r²SCAN gives Au in Cu at 700 K a Gibbs free energy of grain boundary segregation of -0.309 eV, a GB segregation energy at the energetically preferred site of -0.631 eV and a volume change per solute atom of 7.04 Å^3.